Computed values

| Crystal | Space group | Method | Enthalpy of formation [eV atom⁻¹] |
|---|---|---|---|
| EuPtGa | Pnma, #62 | r2SCAN | -1.00 |